## orthorhombic Cu2CrSe4 [Ama2]
mBEEF results
remark: doubtful: it includes the strain energy of another functional's geometry
energy relative to the ordered I-42m structure: 109.3 meV atom⁻¹

## cubic Ta3Zn2InC [Fd-3m]
DFT-r2SCAN results
E_f: -0.30 eV per atom